Simulation summary

DFT (LDA) gives nickeline (NiAs) [P63/mmc] a cell volume (Z = 2) of 54.02 Å³.
SevenNet-l3i5 (machine-learned potential) gives CuAgGeS$_{3}$ [Cm] a cell volume of 249.1 Å³ and a number of atoms in the cell of 12.
r²SCAN+U predicts that NiPtGeO$_{6}$ [P$\bar{3}$1c] has a cell volume (Z = 2) of 184.5 Å³.
vdW-DF-cx predicts that Nb$_{2}$MoTe$_{2}$ [I4/mmm] has a cell volume (Z = 2) of 215.3 Å³.